DFT results

| formula | space group | functional | cohesive energy with spin-orbit coupling [eV/atom] |
|---|---|---|---|
| tetragonal NaPtPS4 | I4/mcm | r²SCAN | 3.70 |
| orthorhombic LiTa6O15 | Pmc21 | r²SCAN | 7.00 |
| La3Os2O10 | C2/m | r²SCAN | 6.25 |
| tetragonal Os(NH3)4(NO)Cl3 | I4mm | r²SCAN+rVV10 | 3.63 |
| triclinic La3TaO7 | P-1 | r²SCAN | 7.18 |